Simulation summary

Task: estimate the PBEsol result for monoclinic In4PAs2Sb (Pm).
Answer: cell volume 232.4 Å³ and number of formula units Z 1